Simulation summary

Within r2SCAN+D3(BJ), CsRbCa2P2 (P4mm, #99) is found to have an electron band mass of 0.30 mₑ.
C14H26CoO20S2 (P-1, #2) was studied in r2SCAN+U+rVV10, where its electron band mass equals 4.40 mₑ.
Within r2SCAN+U, LaFeO3 (P4mm, #99) is found to have an electron band mass of 5.80 mₑ.
Rb3K2InI6 (C2/m) was studied in r2SCAN+rVV10, where its electron band mass equals 0.67 mₑ.
Within r2SCAN+rVV10, NaTl3Be2Cl8 (P-3m1, #164) is found to have an electron band mass of 0.70 mₑ.
K2TaNbO6 (Cm) (+2% uniaxial strain along [001], other dimensions held) was studied in HSE06, where its electron band mass equals 0.63 mₑ.
Within r²SCAN, xenotime-type HoAsO4 is found to have an electron band mass of 0.47 mₑ.
Within r2SCAN+rVV10, SrCaAs2 (P-62m, #189) is found to have an electron band mass of 0.28 mₑ.